Computed values

PBEsol run on rocksalt CsCl (space group Fm-3m) finished: volume of the unit cell = 328.7 Å³, number of atoms in the cell = 8, volume per atom = 41.09 Å³
PET-OMat-S+D3(BJ) (machine-learned potential) run on monoclinic Hf2Sn2Se5S3 (space group Cm) finished: volume of the unit cell = 581.7 Å³, number of formula units Z = 2
HSE06 run on orthorhombic ZrAgSb (space group Pnma) finished: volume of the unit cell (Z = 4) = 253.5 Å³
SevenNet-0 (machine-learned potential) run on monoclinic Ba3Al2SnO8 (space group Cm) finished: volume of the unit cell (28 atoms) = 404.3 Å³
PBEsol run on tetragonal Mo4CrMn3 (space group P4/mmm) (remark: doubtful) finished: volume of the unit cell = 104.5 Å³, number of atoms in the cell = 8
revPBE+D3(BJ) run on tetragonal InAlP2 (space group P-4m2) finished: volume of the unit cell = 89.13 Å³, number of formula units Z = 1
r2SCAN+rVV10 run on As2TeSe2 (space group P21/c) finished: volume of the unit cell (Z = 4) = 552.4 Å³, volume per atom = 27.62 Å³
PBEsol run on cubic TaC (space group F-43m) finished: volume of the unit cell (Z = 4) = 110.3 Å³, volume per atom = 13.78 Å³
SevenNet-l3i5 (machine-learned potential) run on cubic Ba2TiSnO6 (space group Fm-3m) finished: volume of the unit cell (40 atoms) = 555.7 Å³
r²SCAN run on rhombohedral BaAl2TiO6 (space group R-3) finished: volume of the unit cell (hexagonal axes) = 404.1 Å³, number of formula units Z = 3, volume per atom = 13.47 Å³
r²SCAN run on orthorhombic K2ZnO2 (space group Ibam) finished: volume of the unit cell = 333.8 Å³, number of atoms in the cell = 20
r²SCAN run on D022 TiAl3 (space group I4/mmm) finished: volume of the unit cell = 125.2 Å³, number of formula units Z = 2, volume per atom = 15.65 Å³
r2SCAN+rVV10 run on orthorhombic Ba2MgAlTe5 (space group Cmc21) finished: volume of the unit cell (Z = 4) = 1230 Å³
r²SCAN run on cubic Nb (space group Pm-3n) finished: volume of the unit cell (8 atoms) = 148.0 Å³
rev-vdW-DF2 run on orthorhombic CoCuO4 (space group Amm2) finished: volume of the unit cell = 109.4 Å³, number of atoms in the cell = 12
r²SCAN run on AgPS (space group Pbcn) finished: volume of the unit cell = 499.9 Å³, number of formula units Z = 8